DFT results

crystal, symmetry, system, method, result
epsilon-tantalum nitride, P-62m, -, DFT (r2SCAN), minimum ħω_p over polarizations 3.21 eV; solar-weighted absorptance of a planar surface 54 %; plasmonic quality factor −ε1/ε2 at 633 nm 0.00; spectral reflectance at 633 nm 43 %; visible light transmittance of a film 10 nm thick 31 %
Hf2TiSb, I-4, "wavelength: 633, thickness: 10", DFT (r2SCAN), minimum ħω_p over polarizations 1.02 eV; ratio of the second-largest to the largest principal plasma energy 0.57; spectral reflectance at 633 nm 53 %; plasmonic quality factor −ε1/ε2 at 633 nm 0.00; L* 77; a* (redness/greenness) 0.00
Ag3S8, R-3, -, DFT (r2SCAN), minimum ħω_p over polarizations 4.09 eV; solar-weighted absorptance of a planar surface 47 %; visible light transmittance of a film 200 nm thick 8 %; spectral reflectance at 633 nm 43 %; plasmonic quality factor −ε1/ε2 at 633 nm 0.90; reflectance contrast between polarisations at 633 nm 21 points
Cs4CdC16, P-3m1, "wavelength: 633, thickness: 10", DFT (PBEsol), minimum ħω_p over polarizations 0.65 eV; ratio of the second-largest to the largest principal plasma energy 1; transparency bandwidth above the lowest plasmon energy 0.15 eV; spectral reflectance at 633 nm 35 %; plasmonic quality factor −ε1/ε2 at 633 nm 0.29; L* 39